DFT results

Compound, Symmetry, Functional, Remark, Wavenumber of the LO mode at the zone centre [cm-1]
NdGaO3, Pnma, r2SCANh, the highest of several in any direction, 663